Calculated properties

Q: What does r2SCAN+rVV10 give for GaCa3As3 (space group Cmce, orthorhombic)?
A: The c-axis hole mass mh,c is 0.41 m₀, the b-axis hole mass mh,b is 0.82 m₀ and the hole effective mass along a is 0.93 m₀.

Task: estimate the r2SCAN+U result for FeAcPb2O6 (space group R3, rhombohedral).
Answer: in-plane (ab) hole effective mass 2.5 m₀ and c-axis hole mass mh,c 1.8 m₀

Q: What does r2SCAN+rVV10 give for C6H5Cu2N5 (space group P21/c)?
A: The effective mass of holes at an angle of 4° to [101] is 2.0 m₀, the effective mass of holes at an angle of 7° to [10−1] is 7.2 m₀ and the b-axis hole mass mh,b is 8.3 m₀.

Task: estimate the r2SCAN+U result for Li3Ni3MnO8 (space group P-1).
Answer: effective mass of holes at an angle of 5° to [10−1] 1.4 m₀ and hole effective mass at 19° from the normal to the ac plane 15 m₀

Task: estimate the r2SCAN+rVV10 result for RbGaThBr6 (space group P-31c).
Answer: in-plane (ab) hole effective mass 16 m₀ and c-axis hole mass mh,c 29 m₀

Task: estimate the DFT-r2SCAN result for CaPbB2O6 (space group R-3, rhombohedral).
Answer: in-plane (ab) hole effective mass 2.1 m₀ and c-axis hole mass mh,c 7.3 m₀

Task: estimate the r2SCAN+U result for Li2MnV(PO4)2 (space group P21/m).
Answer: b-axis hole mass mh,b 4.5 m₀

Task: estimate the DFT-r2SCAN result for NaKS2O7 (space group P-1, triclinic).
Answer: hole effective mass at 8° from the a axis 14 m₀, effective mass of holes at an angle of 19° to [01−1] 18 m₀ and effective mass of holes at an angle of 19° to [011] 41 m₀

Q: What does r2SCAN+rVV10 give for Fr3IBr2 (space group P-3m1, trigonal)?
A: The in-plane (ab) hole effective mass is 6.8 m₀.

Task: estimate the r2SCAN+rVV10 result for LiBaAs (space group P-6m2).
Answer: in-plane (ab) hole effective mass 1.5 m₀ and c-axis hole mass mh,c 0.11 m₀

Q: What does DFT-r2SCAN give for Gd3BO3S3 (space group P-1, triclinic)?
A: The effective mass of holes at an angle of 12° to [101] is 0.67 m₀, the hole effective mass at 30° from the a axis is 1.3 m₀ and the effective hole mass along a direction 2 degrees from the crystallographic b axis is 2.8 m₀.

Q: What does r2SCAN+rVV10 give for SnSr2S4 (space group Pnma, orthorhombic)?
A: The b-axis hole mass mh,b is 1.4 m₀, the hole effective mass along a is 3.0 m₀ and the c-axis hole mass mh,c is 4.6 m₀.

Q: What does r2SCAN+rVV10 give for PbIn2Br2Cl2 (space group C2/m)?
A: The hole effective mass at 4° from the normal to the bc plane is 0.28 m₀, the effective hole mass along a direction tilted 4° from the c axis is 3.4 m₀ and the b-axis hole mass mh,b is 3.8 m₀.

Q: What does r2SCAN+U give for Mn2Sr3O8 (space group R-3m, rhombohedral)?
A: The in-plane (ab) hole effective mass is 6.2 m₀.

Q: What does r2SCAN+U give for NpUSr2O6 (space group P2_1/c, monoclinic)?
A: The hole effective mass at 5° from the normal to the bc plane is 4.7 m₀, the effective hole mass along a direction tilted 5° from the c axis is 5.5 m₀ and the b-axis hole mass mh,b is 10 m₀.

Task: estimate the r2SCAN+rVV10 result for Tl5Br4F (space group I4/mmm, tetragonal).
Answer: in-plane (ab) hole effective mass 0.51 m₀ and c-axis hole mass mh,c 17 m₀